DFT results

HgZn3Se2Te2 (P3m1) was studied in r2SCAN+D3(BJ)+SOC, where its unit cell volume equals 213.4 Å³ and its number of formula units Z equals 1.

Mn6ZnSnN2 (P4/mmm) was studied in DFT-LDA, where its unit cell volume (10 atoms) equals 104.3 Å³ and its volume per atom equals 10.43 Å³.

Na2AsI5 (Cm) was studied in r2SCAN+rVV10, where its unit cell volume (16 atoms) equals 623.4 Å³.

Within TM, Ti3PbO (Pm-3m) is found to have a volume of the unit cell (Z = 1) of 75.72 Å³.

PtCu3 (P63/mmc) was studied in PET-OMAD-S (machine-learned potential), where its cell volume V (Z = 2) equals 98.37 Å³.

Within DFT (PBEsol), benitoite-type BaSi4O9 is found to have a conventional cell volume (28 atoms) of 344.1 Å³ and a volume per atom of 12.29 Å³.

Within PET-OMAD-S (machine-learned potential), RbLuTe2 (R-3m) is found to have a unit cell volume (hexagonal axes) of 422.4 Å³ and a number of atoms in the cell of 12.

Within r2SCAN meta-GGA, Li4CrO4 (Cmcm) is found to have a unit cell volume (Z = 4) of 344.9 Å³.

Within SevenNet-0 (machine-learned potential), Ta3Ti2C5 (C2/m) is found to have a volume of the unit cell of 216.5 Å³, a number of atoms in the cell of 20 and a volume per atom of 10.83 Å³.

Within HSE06 hybrid DFT, Au2Ag2SnSb (R3m) is found to have a conventional cell volume (hexagonal axes) of 412.3 Å³ and a number of atoms in the cell of 18.

Within HSEsol, K2Hg6S7 (P-421m) is found to have a conventional cell volume of 771.6 Å³ and a number of formula units Z of 2.

YMnCo4 (P-6m2) was studied in r2SCAN meta-GGA, where its conventional cell volume equals 85.62 Å³, its number of atoms in the cell equals 6 and its volume per atom equals 14.27 Å³.

RhAsPo (P213) was studied in r2SCAN+rVV10, where its unit cell volume (12 atoms) equals 250.1 Å³ and its volume per atom equals 20.84 Å³.

CoCu5 (Cmmm) was studied in HSE06 hybrid DFT, where its unit cell volume (12 atoms) equals 145.4 Å³ and its volume per atom equals 12.12 Å³.

Within CHGNet 0.3.0 (machine-learned potential), tetragonal SrCuO2 is found to have a cell volume (4 atoms) of 54.27 Å³ and a volume per atom of 13.57 Å³.

Bi(OH)F2 (P21/m) was studied in r2SCAN+rVV10, where its unit cell volume equals 119.9 Å³ and its number of formula units Z equals 2.

Within r2SCAN meta-GGA, Co13Pd2 (P-1) is found to have a volume of the unit cell (Z = 1) of 174.6 Å³.

Within rev-vdW-DF2, sodium bisulfide (NaHS) (R3m) is found to have a volume of the conventional unit cell (hexagonal axes, 9 atoms) of 152.2 Å³.

K2TeSe3 (Cc) was studied in DFT (PBEsol), where its unit cell volume (24 atoms) equals 798.6 Å³ and its volume per atom equals 33.27 Å³.

AuAg4In (P2/m) was studied in N12, where its unit-cell volume equals 107.1 Å³ and its number of formula units Z equals 1.

Within r2SCAN meta-GGA, V5CuSi2 (P-4m2) is found to have a unit cell volume (Z = 1) of 101.3 Å³ and a volume per atom of 12.67 Å³.

Within r2SCAN+rVV10, SnBi2Po2Te2 (R-3m) is found to have a unit-cell volume (hexagonal axes, Z = 3) of 728.3 Å³.

Within r2SCAN+U+rVV10, K2CdNiCl6 (R-3m) is found to have a unit cell volume (hexagonal axes, 60 atoms) of 1510 Å³ and a volume per atom of 25.16 Å³.

Within PBE+D3(BJ), indium monotelluride (InTe) (P-6m2) is found to have a unit-cell volume (8 atoms) of 281.4 Å³.

Within r2SCAN meta-GGA, V5Al (Cmmm) is found to have a unit cell volume (Z = 2) of 162.9 Å³.

WAlO4 (Cm) was studied in DFT (PBEsol), where its volume of the conventional unit cell equals 488.4 Å³ and its number of formula units Z equals 8.

Within DFT (PBEsol), SnGe4SiN8 (Pm) is found to have a volume of the unit cell of 177.7 Å³, a number of atoms in the cell of 14 and a volume per atom of 12.70 Å³.

Within DFT (PBE), Mo2Re (Fmmm) is found to have a volume of the unit cell of 186.8 Å³ and a number of formula units Z of 4.

Ca4Pt (P2/m) was studied in HISS, where its conventional cell volume (Z = 1) equals 190.9 Å³.

Within PET-OMat-S (machine-learned potential), Ti3Nb3Ir2 (Pmm2) is found to have a cell volume of 132.8 Å³ and a number of formula units Z of 1.

Ag3Cu3Sn2 (Pmm2) was studied in vdW-DF-C09, where its conventional cell volume (8 atoms) equals 130.0 Å³.

Within DFT (PBEsol), Li2Nb4O11 (C2/m) is found to have a cell volume V of 465.1 Å³ and a number of formula units Z of 2.